Calculated properties

* (21-30) Cd5 Hg1 Te6 surface (P31m, no. 157): r²SCAN+rVV10 E_surf 0.32 J/m^2
* UH2Br2 (C2/m): r²SCAN+rVV10 electron effective mass 4.80 m0
* Ni2PtSi4 (R-3m): DFT (r2SCAN) unscreened Drude ħω_p 6.41 eV, lowest bare plasma energy over all polarisations 4.22 eV, energy of the lowest plasmon mode 19.67 eV, plasmonic quality factor −ε_1/ε_2 at 633 nm 0.08, solar absorptivity of the opaque material 42 %, VLT (10 nm film) 35 %
* Y12Co6Au (Im-3): DFT (r2SCAN) Y 4d PDOS at E_F (states/eV/Y atom) 0.79, Co 3d PDOS at E_F (states/eV/Co atom) 0.60, Au 5d PDOS at E_F (states/eV/Au atom) 0.036
* Ag1 Se4 Si1 Tl1 (I-4, no. 82): r²SCAN+SOC theoretical direct band gap 0.880 eV
* Ir4 Si3 V1 Y2 (P-4m2, no. 115): DFT (r2SCAN) Fermi-level density of states 0.53 per eV per atom
* FeCo6Ga5 (Cmmm): DFT (r2SCAN) elastic constant C11 340 GPa, elastic constant C12 64.0 GPa, elastic constant C13 135 GPa, elastic constant C22 333 GPa, elastic constant C23 133 GPa, elastic constant C33 295 GPa
* Ag1 Y2 (Cmcm, no. 63): DFT (r2SCAN) formation energy -0.18 eV/atom
* Ba2 Br2 F1 H1 (P-4m2, no. 115), 600 K: r²SCAN+rVV10 lattice thermal conductivity (k_L) 1.5 W m-1 K-1, isotope-pure lattice thermal conductivity (LTC) 1.5 W m-1 K-1, κ_ph with boundary scattering for 100 nm grains 1.3 W m-1 K-1, phononic thermal diffusivity 0.93 mm²/s, ρc_v 1.58 MJ/(m³ K), specific-heat-weighted anharmonic phonon linewidth in percent of frequency 5.5
* Ce1 F6 Na1 Sr1 (P3, no. 143): r²SCAN+U convex hull distance ΔE_hull 0.0 meV atom⁻¹, crystallographic density D_x 4.83 g cm⁻³
* Ag2 Ba1 Cl8 (I422, no. 97): r²SCAN+rVV10 convex hull distance ΔE_hull 69 meV atom⁻¹, cohesive energy of the solid 2.84 eV/atom, crystallographic density D_x 3.43 g cm⁻³
* B3 N4 Ti1 (Pm, no. 6): DFT (r2SCAN) lowest zone-center optical phonon frequency (negative if imaginary) 203.7 cm⁻¹